Calculated properties

Compound, Symmetry, Theory, Cell volume [Å³], Number of formula units Z, Volume per atom [Å³]
BaCdBiH, No. 156, MACE-MPA-0 (machine-learned potential), 110.5, 1, 27.62
GaZr4N2S, No. 187, DFT (r2SCAN), 124.3, 1, 15.54